Simulation summary

Within r2SCAN, Pd2LiP (Fm-3m, No. 225) is found to have a net magnetization of 0.00 Bohr magnetons per atom.